DFT results

## CaCl₂·2H₂O (space group Pbcn)
r2SCAN+rVV10 and r2SCAN results
Fröhlich polaron constant α of conduction electrons: 3.09
electron polaron binding energy E_p: 133 meV
electron effective mass including polaronic renormalisation: 0.88 m₀
effective longitudinal optical phonon frequency: 41 meV

## K2Li14Zr3O14 (space group Immm)
r2SCAN meta-GGA results
Fröhlich polaron constant α of conduction electrons: 3.38
electron polaron binding energy E_p: 233 meV
hole–LO-phonon Fröhlich coupling α_h: 6.56
effective longitudinal optical phonon frequency: 65 meV